DFT results

Q: What does vdW-DF3-opt2 give for chrysoberyl (BeAl2O4)?
A: The unit cell volume is 231.0 Å³, the number of formula units Z is 4 and the volume per atom is 8.250 Å³.

Q: What does Stillinger-Weber (force field) give for CdZnTe2 [P3m1, no. 156]?
A: The unit cell volume is 124.1 Å³ and the number of atoms in the cell is 4.